MACE-MPA-0 (machine-learned potential) gives L12 PtCo₃ a unit cell volume (4 atoms) of 49.05 Å³ and a volume per atom of 12.26 Å³. r2SCAN gives In₆AsPS₄ (C2/m) a unit-cell volume of 527.4 Å³ and a number of formula units Z of 2. PET-OMAD-S (machine-learned potential) predicts that Pt₃AgIn₂ (P4/mmm) has a unit cell volume (6 atoms) of 100.5 Å³. PBE predicts that ZrGeO4 (Cmmm) has a volume of the unit cell (Z = 2) of 139.5 Å³. r2SCAN gives LaNi₂As₂ (I4/mmm) a volume of the conventional unit cell of 173.1 Å³ and a number of formula units Z of 2. r²SCAN+rVV10 gives C3H8S2 (P21/c) a unit cell volume of 523.1 Å³ and a number of formula units Z of 4. LDA predicts that CdZnSn2Sb4 (I-4) has a unit cell volume of 505.6 Å³, a number of atoms in the cell of 16 and a volume per atom of 31.60 Å³. PBE gives rock-salt TiC (Fm-3m) a volume of the conventional unit cell of 81.50 Å³, a number of formula units Z of 4 and a volume per atom of 10.19 Å³.